With r2SCAN, we obtain for tetragonal CaY2Ni in P4/mmm (remark: metallic, and in good metals electrons carry most of the heat) a bulk/shear modulus ratio of 2.13, a compressional wave velocity of 4.13 km/s, a transverse sound velocity of 2.22 km/s, a Debye velocity of 2.48 km/s, a Θ_D of 243 K and a κ_ph,min of 0.52 W m-1 K-1.

Calculations on monoclinic La4PtSe2S in P2/m with r²SCAN+rVV10 (remark: metallic, and in good metals electrons carry most of the heat) yield a bulk/shear modulus ratio of 2.23, a compressional wave velocity of 4.05 km/s, a transverse sound velocity of 2.15 km/s, a Debye velocity of 2.40 km/s, a Θ_D of 236 K and a κ_ph,min of 0.51 W m-1 K-1.

With r²SCAN+rVV10, we obtain for rhombohedral ordered LaSb0.5P0.5 in R-3m (remark: metallic, and in good metals electrons carry most of the heat) a bulk/shear modulus ratio of 1.70, a compressional wave velocity of 4.53 km/s, a transverse sound velocity of 2.60 km/s, a Debye velocity of 2.89 km/s, a Θ_D of 274 K and a κ_ph,min of 0.55 W m-1 K-1.

Calculations on Ba3Sn2MoO9 in C2/m with r²SCAN+U yield a bulk/shear modulus ratio of 1.69, a compressional wave velocity of 6.45 km/s, a transverse sound velocity of 3.71 km/s, a Debye velocity of 4.12 km/s, a Θ_D of 508 K and a κ_ph,min of 1.3 W m-1 K-1.